LiSrLaTeO₆ (F4̄3m, cubic) was studied in r2SCAN, where its V/N equals 12.2 Å3/atom.
Cu₃PS₄ (I4̄2m, tetragonal) was studied in r2SCAN (remark: signs depend on the cell's orientation), where its piezoelectric strain coefficient d14 equals -3.1 pC/N and its piezoelectric strain coefficient d36 equals -2.4 pC/N.
Within r²SCAN + SOC, holes in the valence band of Ca₅(BO₃)₃F (Cm, monoclinic) is found to have a maximum S²σ/τ at 300 K of 11 ×10¹⁰ W/(m K² s), a maximum S²σ/τ at 600 K of 13 ×10¹⁰ W/(m K² s) and a maximum S²σ/τ at 900 K of 12 ×10¹⁰ W/(m K² s).
Within r²SCAN+rVV10, LaY2Te4 (Cmcm) is found to have a Te 5p electron count per atom (filled states) of 4.6 and a mean energy of the filled tellurium 5p states measured from the Fermi level of -3.91 eV.